DFT results

Sc4InC2As [P-6m2]
functional: r2SCAN
band center ε_2p − EF of occupied C states: -1.90 eV
arsenic 4s occupation number per atom: 1.7
band center ε_4s − EF of occupied As states: -10.73 eV
arsenic 4p occupation number per atom: 3.8
band center ε_4p − EF of occupied As states: -2.73 eV

K4NdAc3S8 [R-3m]
functional: r2SCAN+rVV10
ab-plane effective electron mass: 0.64 m₀
electron effective mass me* along the c direction: 0.79 m₀

Fd-3m TiW(110) [bcc (110)] on R-3m Ba3V2O8(01-12)
functional: r2SCAN+rVV10
remark: this method failed a lab check: work of separation
work of separation per unit area: 1.48 J m⁻²

Be2Si2As3P [C2], Sn-on-As substitution (Sn_As)
functional: the study of a defect (r2SCAN, along one configuration coordinate)
FWHM of the defect emission band at 300 K: 0.21 eV
HR factor of the defect: 2.4

CaInGaF6 [P312]
functional: r2SCAN
incompressibility: 33 GPa

Mg8Cu2Au [C2/m]
functional: r2SCAN
formation energy from the elements: -0.15 eV per atom

C11H18O3S2 [C2]
functional: r2SCAN+rVV10 shifted to the HSE06 gap
refractive index along the b axis at 589 nm: 1.67
n(589 nm) nearly ⊥ bc: 1.69
principal refractive index at 589 nm (axis inclined 4° to c): 1.74

RbBiIn2Br6 [R3]
functional: r2SCAN+rVV10
valence-band separation Ev1 − Ev2: 0.21 eV

BaGa2SiS6 [P1]
functional: r2SCAN
CBM effective mass: 0.50 m₀

glassy Zn-Ge-Sn-O (cation ratio Zn:Ge:Sn = 56:30:14)
functional: r2SCAN+rVV10
remark: a learned potential made the glass
minimum thermal conductivity κ_min at 300 K from the Cahill model: 0.94 W m-1 K-1
Cahill minimum lattice thermal conductivity κ_min at high temperature: 1.1 W m-1 K-1
compressional wave velocity: 5.03 km s⁻¹
shear wave speed: 2.55 km s⁻¹

Hg2SrZnO4 [P2/m]
functional: HSE06
computed band gap: 2.94 eV

La12Ir6Sn [Im-3]
functional: r2SCAN
plasma frequency: 1.52 eV
Fermi velocity vF (rms): 2.32 ×10⁵ m/s
ρλ: 53.8 ×10⁻¹⁶ Ω m²